HISS gives HfRuTiSi2 (space group I-4m2) (on the lattice of HfRuNiSi2) a lowest zone-center optical phonon frequency (negative if imaginary) of 137.9 cm^-1.